DFT results

* amorphous P–Se–S (5 at.% P, 51 at.% Se and 44 at.% S): r2SCAN+rVV10 (remark: a learned potential made the glass) constant-volume specific heat (harmonic approximation, 500 K) 0.430 J/(g K), constant-volume specific heat (harmonic approximation, 600 K) 0.435 J/(g K)